Crystal	Space group	System	Theory	Energy relative to the unstrained structure [meV/atom]	⟨σ_∥⟩ (tension positive) [GPa]
Zn2PN3	#36	+2% (010) biaxial strain, out-of-plane dimension fixed	SevenNet-0+D3(BJ) (machine-learned potential)	10.50	7.653
ZnHgTe2	#156	ε_biax = +1.5% in the (11-20) plane	r²SCAN+SOC	3.362	1.113
La3YS6	#156	ε_biax = -0.5% in the (11-20) plane	DFT-r2SCAN	0.255	-0.317
Nb4CoPtAl6	#164	ε_biax = -2.4% in the (0001) plane	MACE-MPA-0 (machine-learned potential)	18.32	-8.232